Calculated properties

According to PBEsol, RuCrSb2 (Pmc21, orthorhombic) (spin spiral with a rotation angle of 90°) (remark: doubtful) has a ΔE relative to the FM-initialised state of 53.66 meV per Cr atom.